Computed values

According to r²SCAN, HfPd2Au4 [C2/m] has a unit-cell volume (Z = 2) of 254.4 Å³.
At the BLYP level, Sr3GaO [Pm-3m] shows a unit-cell volume of 142.3 Å³ and a number of formula units Z of 1.
At the SevenNet-0 (machine-learned potential) level, BTaO₄ [I4₁/amd] shows a unit-cell volume of 218.0 Å³ and a number of formula units Z of 4.
According to GGA-PBEsol, NaAgTe₂O₇ [Imma] has a unit-cell volume of 563.4 Å³ and a number of atoms in the cell of 44.
According to GGA-PBEsol, NaRa₂ReO₆ [Fm3̄m] has a unit-cell volume of 589.7 Å³ and a number of atoms in the cell of 40.
According to r²SCAN, BaAgTiRuO₆ [Pmm2] has a unit-cell volume of 121.0 Å³ and a number of formula units Z of 1.
According to rev-vdW-DF2, Sn₃Pt₂Se₁₀ [P3̄m1] has a unit-cell volume of 357.3 Å³ and a number of formula units Z of 1.
At the optB86b-vdW level, Tl₂S [P3̄m1] (remark: doubtful: it relaxed to a cell whose proportions differ from the given one's by over 8%) shows a unit-cell volume (3 atoms) of 91.22 Å³ and a volume per atom of 30.41 Å³.
At the r²SCAN level, HfTa₂C₂ [Fddd] shows a unit-cell volume (Z = 16) of 1077 Å³.
At the Stillinger-Weber (force field) level, ordered Zn₀.₇₅Hg₀.₂₅S [Amm2] shows a unit-cell volume (16 atoms) of 372.8 Å³ and a volume per atom of 23.30 Å³.
At the GGA-PBEsol level, Sn4Hg2Se3Te3 [Pm] shows a unit-cell volume (12 atoms) of 360.9 Å³.
At the r2SCAN+D3(BJ) level, Zr2Nb2CN [P2/m] shows a unit-cell volume (Z = 1) of 89.85 Å³ and a volume per atom of 14.98 Å³.
According to MACE-MPA-0 (machine-learned potential), Ta₃HfNbC₅ [Cm] has a unit-cell volume (20 atoms) of 239.8 Å³.
At the GGA-PBEsol level, Zn3SnSeTe3 [R3m] shows a unit-cell volume (hexagonal axes, 24 atoms) of 560.4 Å³.
At the HSE03 level, WNbSi₄ [P4/nmm] shows a unit-cell volume (Z = 2) of 167.2 Å³.
At the r2SCAN+D3(BJ) level, SnPBr [P3m1] shows a unit-cell volume (3 atoms) of 80.63 Å³ and a volume per atom of 26.88 Å³.